Calculations on the (001) tetragonal GdCoAl₅ surface [P4/mmm] with r2SCAN yield an adsorption energy of Cl by r2SCAN of -2.188 eV.